Simulation summary

DFT-r2SCAN predicts that TaTiLaO6 (space group P312, #149) has a volume of the unit cell of 121.8 Å³ and a number of formula units Z of 1. SevenNet-l3i5 (machine-learned potential) gives WFe3Ni4 (space group I4/mmm) a volume of the unit cell of 186.4 Å³, a number of formula units Z of 2 and a volume per atom of 11.65 Å³.